Calculated properties

With r2SCAN meta-GGA, we obtain for AgIn2F7 (R-3m) an E_hull of 52 meV atom⁻¹, an E_coh of 3.82 eV/atom and a ρ_calc of 5.88 g/cm^3.
With r2SCAN meta-GGA, we obtain for Ac2 N6 Pa1 Pu1 (P2₁/c) an E_hull of 0.0 meV atom⁻¹, an E_coh of 6.00 eV/atom, a ρ_calc of 10.63 g/cm^3 and a SOC-corrected formation energy of -1.525 eV/atom.